Calculations on CrOF$_{3}$ (P4$_{1}$) with r2SCAN+U (remark: elastically unstable) yield an elastic constant (C11) of 41.0 GPa, an elastic constant (C12) of 47.9 GPa, an elastic constant (C13) of 15.9 GPa, an elastic constant (C33) of 89.5 GPa, an elastic constant (C44) of 28.2 GPa and an elastic constant (C66) of 34.8 GPa.

Calculations on AuAg$_{6}$F$_{12}$ (P$\bar{1}$) with DFT (r2SCAN) yield an elastic constant (C11) of 79.1 GPa, an elastic constant (C12) of 39.2 GPa, an elastic constant (C13) of 47.5 GPa, an elastic constant (C22) of 49.2 GPa, an elastic constant (C23) of 36.5 GPa and an elastic constant (C33) of 68.1 GPa.

Calculations on SrAg2ZnIn (Imm2) with DFT (r2SCAN) yield an elastic constant (C11) of 70.5 GPa, an elastic constant (C12) of 42.0 GPa, an elastic constant (C13) of 52.5 GPa, an elastic constant (C22) of 67.9 GPa, an elastic constant (C23) of 54.1 GPa and an elastic constant (C33) of 75.2 GPa.

With DFT (r2SCAN), we obtain for Ti$_{2}$CeO$_{6}$ (C2/c) an elastic constant (C46) of -12.0 GPa.

Calculations on InAu$_{2}$Ca (P6$_{3}$/mmc) with DFT (r2SCAN) yield an elastic constant (C11) of 126 GPa, an elastic constant (C12) of 70.8 GPa, an elastic constant (C13) of 48.7 GPa, an elastic constant (C33) of 111 GPa and an elastic constant (C44) of 30.0 GPa.

With DFT (r2SCAN), we obtain for SnAu$_{2}$La$_{2}$ (P4/mbm) an elastic constant (C11) of 98.3 GPa, an elastic constant (C12) of 60.1 GPa, an elastic constant (C13) of 61.9 GPa, an elastic constant (C33) of 103 GPa, an elastic constant (C44) of 29.4 GPa and an elastic constant (C66) of 31.0 GPa.

Calculations on NH$_{4}$OCN (P4/nmm) with r2SCAN+rVV10 yield an elastic constant (C11) of 38.3 GPa, an elastic constant (C12) of 13.9 GPa, an elastic constant (C13) of 15.6 GPa, an elastic constant (C33) of 65.9 GPa, an elastic constant (C44) of -0.3 GPa and an elastic constant (C66) of 13.2 GPa.

Calculations on CoLaPN (P4/nmm) with DFT (r2SCAN) yield an elastic constant (C11) of 272 GPa, an elastic constant (C12) of 99.0 GPa, an elastic constant (C13) of 101 GPa, an elastic constant (C33) of 334 GPa, an elastic constant (C44) of 93.3 GPa and an elastic constant (C66) of 101 GPa.

With DFT (r2SCAN), we obtain for Au$_{4}$Pd$_{3}$Sr$_{2}$ (Fmmm) (remark: elastically unstable) an elastic constant (C44) of 43.0 GPa, an elastic constant (C55) of -45.7 GPa and an elastic constant (C66) of 34.6 GPa.

Calculations on Ag$_{2}$Ba$_{3}$Sb$_{4}$ (C2/m) with r2SCAN+rVV10 yield an elastic constant (C44) of 15.9 GPa, an elastic constant (C55) of 18.2 GPa, an elastic constant (C66) of 18.6 GPa, an elastic constant (C15) of 0.2 GPa, an elastic constant (C25) of -14.1 GPa and an elastic constant (C35) of -3.9 GPa.

Calculations on Sc$_{2}$SbTe (P6$_{3}$/mmc) with r2SCAN+rVV10 yield an elastic constant (C11) of 113 GPa, an elastic constant (C12) of 44.4 GPa, an elastic constant (C13) of 53.3 GPa, an elastic constant (C33) of 117 GPa and an elastic constant (C44) of 62.3 GPa.

With r2SCAN+U, we obtain for Sr4V3O10 (Immm) an elastic constant (C44) of 84.3 GPa, an elastic constant (C55) of 79.1 GPa and an elastic constant (C66) of 107 GPa.

With DFT (r2SCAN), we obtain for GaBe$_{2}$CuSe$_{4}$ (I$\bar{4}$2m) an elastic constant (C11) of 113 GPa, an elastic constant (C12) of 54.8 GPa, an elastic constant (C13) of 56.9 GPa, an elastic constant (C33) of 116 GPa, an elastic constant (C44) of 55.1 GPa and an elastic constant (C66) of 53.7 GPa.

With r2SCAN+rVV10, we obtain for Ba3Pd2Sb4 (C2/m) an elastic constant (C46) of 1.5 GPa.

Calculations on C$_{16}$H$_{11}$Cl$_{4}$CsO$_{6}$ (P$\bar{1}$) with r2SCAN+rVV10 yield an elastic constant (C24) of -2.6 GPa, an elastic constant (C25) of 3.4 GPa, an elastic constant (C26) of 0.9 GPa, an elastic constant (C34) of -3.6 GPa, an elastic constant (C35) of 1.1 GPa and an elastic constant (C36) of -2.3 GPa.

With DFT (r2SCAN), we obtain for V2W4Mo3 (P-3m1) an elastic constant (C11) of 436 GPa, an elastic constant (C12) of 190 GPa, an elastic constant (C13) of 208 GPa, an elastic constant (C33) of 423 GPa, an elastic constant (C44) of 140 GPa and an elastic constant (C14) of -24.7 GPa.

With DFT (r2SCAN), we obtain for NH$_{5}$GaBP$_{2}$O$_{9}$ (P2$_{1}$/c) an elastic constant (C11) of 125 GPa, an elastic constant (C12) of 26.1 GPa, an elastic constant (C13) of 44.9 GPa, an elastic constant (C22) of 65.6 GPa, an elastic constant (C23) of 35.5 GPa and an elastic constant (C33) of 155 GPa.

Calculations on AuAs$_{3}$Te$_{4}$ (I4/mmm) with r2SCAN+rVV10 yield an elastic constant (C11) of 144 GPa, an elastic constant (C12) of 45.6 GPa, an elastic constant (C13) of 34.2 GPa, an elastic constant (C33) of 155 GPa, an elastic constant (C44) of 16.9 GPa and an elastic constant (C66) of 16.9 GPa.

With DFT (r2SCAN), we obtain for V$_{3}$Cr$_{2}$TlS$_{8}$ (Cm) an elastic constant (C46) of 9.9 GPa.

With DFT (r2SCAN), we obtain for Mo$_{2}$Ti$_{4}$C$_{3}$P$_{3}$ (C2/c) an elastic constant (C44) of 198 GPa, an elastic constant (C55) of 199 GPa, an elastic constant (C66) of 126 GPa, an elastic constant (C15) of -1.6 GPa, an elastic constant (C25) of 0.4 GPa and an elastic constant (C35) of -3.3 GPa.

With r2SCAN+U, we obtain for CoBiF$_{6}$ (P$\bar{1}$) an elastic constant (C11) of 33.3 GPa, an elastic constant (C12) of -3.5 GPa, an elastic constant (C13) of 16.9 GPa, an elastic constant (C22) of 38.0 GPa, an elastic constant (C23) of 19.9 GPa and an elastic constant (C33) of 63.3 GPa.

Calculations on NdKGeS$_{4}$ (P2$_{1}$) with r2SCAN+rVV10 yield an elastic constant (C46) of -0.2 GPa.

With DFT (r2SCAN), we obtain for Ba$_{2}$As$_{6}$O$_{11}$ (P1) an elastic constant (C24) of -5.7 GPa, an elastic constant (C25) of -5.6 GPa, an elastic constant (C26) of 11.2 GPa, an elastic constant (C34) of -1.7 GPa, an elastic constant (C35) of -2.9 GPa and an elastic constant (C36) of 5.3 GPa.

Calculations on CaNi$_{2}$P$_{4}$O$_{14}$ (P1) with r2SCAN+U yield an elastic constant (C24) of -6.1 GPa, an elastic constant (C25) of 6.2 GPa, an elastic constant (C26) of 11.5 GPa, an elastic constant (C34) of -8.8 GPa, an elastic constant (C35) of -11.2 GPa and an elastic constant (C36) of -8.2 GPa.

With r2SCAN+rVV10, we obtain for TlK$_{2}$Rb$_{3}$Br$_{6}$ (C2/m) an elastic constant (C46) of -3.6 GPa.

With DFT (r2SCAN), we obtain for Zr$_{4}$HfSc (Immm) an elastic constant (C44) of 48.0 GPa, an elastic constant (C55) of 64.9 GPa and an elastic constant (C66) of 47.7 GPa.

Calculations on AgBiSn2Se4 (P2/m) with r2SCAN+rVV10 yield an elastic constant (C11) of 95.0 GPa, an elastic constant (C12) of 41.5 GPa, an elastic constant (C13) of 49.5 GPa, an elastic constant (C22) of 89.3 GPa, an elastic constant (C23) of 51.1 GPa and an elastic constant (C33) of 80.1 GPa.

Calculations on double perovskite RuTmBa$_{2}$O$_{6}$ with DFT (r2SCAN) yield an elastic constant (C11) of 313 GPa, an elastic constant (C12) of 76.6 GPa and an elastic constant (C44) of 77.4 GPa.

With DFT (r2SCAN), we obtain for AgMgLa$_{2}$ (P4/mmm) an elastic constant (C11) of 72.1 GPa, an elastic constant (C12) of 15.0 GPa, an elastic constant (C13) of 37.7 GPa, an elastic constant (C33) of 53.0 GPa, an elastic constant (C44) of 30.0 GPa and an elastic constant (C66) of 7.4 GPa.

With r2SCAN+U, we obtain for Co$_{2}$P$_{2}$O$_{7}$ (P$\bar{1}$) an elastic constant (C44) of 73.3 GPa, an elastic constant (C55) of 72.6 GPa, an elastic constant (C66) of 79.8 GPa, an elastic constant (C14) of -8.5 GPa, an elastic constant (C15) of 9.2 GPa and an elastic constant (C16) of 3.6 GPa.

With DFT (r2SCAN), we obtain for Zn$_{4}$Zr$_{5}$ (P6$_{3}$/mcm) an elastic constant (C11) of 173 GPa, an elastic constant (C12) of 88.3 GPa, an elastic constant (C13) of 65.1 GPa, an elastic constant (C33) of 147 GPa and an elastic constant (C44) of 54.2 GPa.

With DFT (r2SCAN), we obtain for CsLi$_{2}$O$_{3}$H$_{3}$ (P2$_{1}$/m) an elastic constant (C44) of 17.1 GPa, an elastic constant (C55) of 14.9 GPa, an elastic constant (C66) of 18.3 GPa, an elastic constant (C15) of 8.2 GPa, an elastic constant (C25) of -0.6 GPa and an elastic constant (C35) of -0.4 GPa.